Q: What does r2SCAN+rVV10 give for portlandite (slaked lime)?
A: The quadrupole coupling size (O) is 7.90 MHz, the highest NQR line (O) is 2.37 MHz, the field gradient Vzz (H) is 4.47 ×10²¹ V/m², the field gradient's asymmetry (H) is 0.00, the quadrupole coupling size (H) is 0.309 MHz and the highest NQR line (H) is 0.232 MHz.

Q: What does r2SCAN+rVV10 give for the (001) face of carbonyl diazide (CON₆) (Pnma)?
A: The surface energy is 0.09 J/m2.

Task: estimate the r2SCAN+U result for Mg6ZnMnO8 (P4/mmm).
Answer: formation energy -2.72 eV/atom

Task: estimate the PET-OMat-S (machine-learned potential) result for Sb₂GaN₂As (P3m1).
Answer: bulk modulus 66 GPa

Task: estimate the r²SCAN result for Ag₅Cu₂ (I4/mmm).
Answer: colour CIELAB (L*) 93, colour CIELAB (a*) 0.00, colour CIELAB (b*) 12 and colour CIELAB (C*) 12

Task: estimate the OFR2 result for Cr₂As (P4/nmm) (remark: doubtful).
Answer: calculated band gap 0.00 eV

Q: What does GAM give for HgCs₄P₂ (R3̄m)?
A: The elastic constant C13 is 6.18 GPa, the elastic constant C33 is 27.17 GPa, the elastic constant C44 is 4.10 GPa, the Poisson's ratio (Hill average) is 0.315, the longitudinal speed of sound in a polycrystal is 2.194 km/s and the transverse speed of sound in a polycrystal is 1.141 km/s.

Q: What does r2SCAN with spin–orbit coupling give for p-type transport in PZT 50/50 (Pb₂ZrTiO₆) (I4mm)?
A: The Seebeck coefficient at 300 K (doping 1e+18 per cm³) is 495 μV/K, the Seebeck coefficient at 300 K (doping 1e+19 per cm³) is 299 μV/K, the Seebeck coefficient at 300 K (doping 1e+20 per cm³) is 123 μV/K and the Seebeck coefficient at 300 K (doping 1e+21 per cm³) is 35 μV/K.

Task: estimate the r2SCAN+rVV10 result for AgAcSrSe₃ (P2₁/m).
Answer: energy above hull 64 meV/atom, cohesive energy 4.62 eV/atom, density 6.16 g/cm³ and formation energy with spin-orbit coupling -1.775 eV/atom

Q: What does r2SCAN+rVV10 give for K₆Br₅F (C2/m)?
A: The formation energy is -2.10 eV/atom.

Task: estimate the DD-RSH-CAM result for carbon substituting for oxygen (C_O) in vanadium(V) oxide (V₂O₅) (Cc) (at (0.39, 0.24, 0.61), Wyckoff 4a).
Answer: transition level below conduction band (+4/+3) 2.94 eV

Task: estimate the r²SCAN result for CaSr₁₂Ba₅ (Cmmm).
Answer: elastic constant (C44) 2.8 GPa, elastic constant (C55) 11.4 GPa and elastic constant (C66) 12.4 GPa

Task: estimate the r²SCAN result for Au₅Ca₆P (Immm).
Answer: absorption of a small sphere in water (400 to 700 nm) 28 μm²/μm³ and absorption of a small sphere in water (700 to 1350 nm) 8.0 μm²/μm³

Q: What does r²SCAN give for Zn₂Rh₄FeGe (P4/mmm)?
A: The magnetisation is 0.50 T and the spin polarisation at Fermi level is -11 %.

Q: What does PET-OMat-S+D3(BJ) (machine-learned potential) give for InAgMgSe₃ (Cm)?
A: The lowest optical phonon at the zone centre (negative if imaginary) is 22.95 cm⁻¹.

Q: What does r2SCAN+U give for nickel diselenite (NiSe₂O₅) (Pbcn)?
A: The energy above hull is 0.0 meV/atom and the density is 4.68 g/cm³.

Task: estimate the HSE06 result for FeTlFr₂O₄ (I4̄).
Answer: calculated band gap 2.58 eV

Task: estimate the r2SCAN+rVV10 result for InClF₂ (P4₂/mnm).
Answer: formation energy -2.37 eV/atom

Task: estimate the PBEsol result for MoAs2 (C2/m).
Answer: density of states within about 0.2 eV of the Fermi level 0.350 states/eV per atom

Q: What does r²SCAN give for Ga₂Co₁₅Pr₂ (R3̄m)?
A: The mean Bader basin volume (Pr) is 18.1 Å³, the mean Bader basin volume (Co) is 12.7 Å³ and the mean Bader basin volume (Ga) is 12.9 Å³.

Task: estimate the PBEsol result for Rb₂As₂Cl₃F₅ (P1) (remark: doubtful).
Answer: lattice constant c 8.210 Å and mean distance from F to its nearest neighbour 1.788 Å

Q: What does r2SCAN with HSE06 band edges give for nitrogen substituting for oxygen (NO) in Y₃O₄Br (Cmcm) (8f site at (0, 0.27, 0.09), most favorable growth conditions for the defect)?
A: The formation energy with Fermi level at valence band top (charge +3) is -2.01 eV, the formation energy with Fermi level at valence band top (charge 0) is 2.17 eV and the formation energy with Fermi level at valence band top (charge -1) is 4.49 eV.

Q: What does HISS give for GaZn₂Ti₃ (P4/mmm) ((001) in-plane biaxial strain of +1.5%, no out-of-plane cell relaxation)?
A: The lowest optical phonon at the zone centre (negative if imaginary) is 100.1 cm⁻¹.

Q: What does r2SCAN+rVV10 give for C₁₈H₁₂BrN₅O (P1̄)?
A: The quadrupole coupling size (Br) is 545 MHz and the highest NQR line (Br) is 273 MHz.